DFT results

| Compound | Space group | Functional | Result |
|---|---|---|---|
| NiPd | Pm-3m | DFT (r2SCAN) | cell volume V (Z = 1) 25.94 Å³ |
| ordered BiAsSe1.5Te1.5 | Pm | PET-OMAD-S+D3(BJ) (machine-learned potential) | cell volume V 260.9 Å³; number of atoms in the cell 10 |
| Co2SiGe | P21 | SevenNet-l3i5+D3(BJ) (machine-learned potential) | cell volume V (8 atoms) 90.31 Å³ |
| FeZn3O4 | Cmcm | r²SCAN+U | cell volume V 386.9 Å³; number of formula units Z 4 |
| hexagonal MnCoGe | P63/mmc | DFT (LDA) | cell volume V (6 atoms) 68.20 Å³; volume per atom 11.37 Å³ |
| rock-salt ScSe | Fm-3m | PET-MAD-S 1.6 (machine-learned potential) | cell volume V 162.3 Å³; number of atoms in the cell 8 |
| V2Sc2AsP3O16 | Cm | PET-OMat-S (machine-learned potential) | cell volume V 574.9 Å³; number of atoms in the cell 48 |
| IrRu2 | I4/mcm | DFT-PBE | cell volume V 182.6 Å³; number of atoms in the cell 12 |
| Cu3YBa2O6F | Pmmm | DFT (r2SCAN) | cell volume V (Z = 1) 177.5 Å³ |
| Zn3CdS2O2 | Amm2 | r²SCAN+D3(BJ) | cell volume V 271.8 Å³; number of formula units Z 2 |
| SnAlLa5BaO2 | P4/mmm | DFT-PBEsol | cell volume V 255.7 Å³; number of formula units Z 1; volume per atom 25.57 Å³ |
| W2GePt3 | Cm | DFT-PBEsol | cell volume V (Z = 2) 180.2 Å³ |